YAuTe2 in Cm
functional: r2SCAN and r2SCAN+rVV10
electronic part of the relative permittivity (εel): 11.7
ionic dielectric constant: 6.46
n: 3.42
birefringence magnitude: 0.373
below-bandgap Fresnel reflectance: 0.299
αel: 21.6 Å³ per formula unit